Within rVV10, SnFBr (C2/m, no. 12) (at a pressure of 4 GPa) is found to have a lowest zone-centre optic mode frequency (negative when imaginary) of 38.33 1/cm.

Within MACE-MPA-0 (machine-learned potential), RbGaBiH (P3m1, no. 156) is found to have an incompressibility of 21 GPa.